Computed values

formula; space group; theory; remark; result
CsBiO2; C2/c, monoclinic; r2SCAN+rVV10; -; "conventional cell volume (16 atoms) 374.9 Å³; volume per atom 23.43 Å³"
TiAuZnAl; F-43m, cubic; SevenNet-l3i5 (machine-learned potential); -; "conventional cell volume 257.1 Å³; number of atoms in the cell 16"
α-manganese telluride; P6_3/mmc, hexagonal; SevenNet-l3i5 (machine-learned potential); not the ground state; "conventional cell volume 91.30 Å³; number of atoms in the cell 4"
BaCuAuO4; C2/m, monoclinic; r²SCAN; -; conventional cell volume (14 atoms) 231.8 Å³
Fe2TiO4; C2/m; r2SCAN+U; -; conventional cell volume (Z = 4) 330.7 Å³
hcp silver; P6_3/mmc, hexagonal; PBE+D3(BJ); -; "conventional cell volume 33.93 Å³; number of atoms in the cell 2"
D019 Ti3In; -; PET-OMat-S (machine-learned potential); -; "conventional cell volume 145.5 Å³; number of formula units Z 2"
Cu2GaAlS4; Fmm2, orthorhombic; HSE; -; "conventional cell volume 598.5 Å³; number of formula units Z 4"
Ru3Sn7; Im-3m, cubic; SCAN; -; conventional cell volume (Z = 4) 818.0 Å³
Fr4BiBr; C2/c; r2SCAN+rVV10; -; "conventional cell volume 1322 Å³; number of formula units Z 4"
Ni6Ga8Si; R-3; r²SCAN; -; "conventional cell volume (hexagonal axes, 45 atoms) 602.6 Å³; volume per atom 13.39 Å³"
CaLa4Zn5; P4/mmm, tetragonal; GGA-PBEsol; -; "conventional cell volume 249.3 Å³; number of formula units Z 1"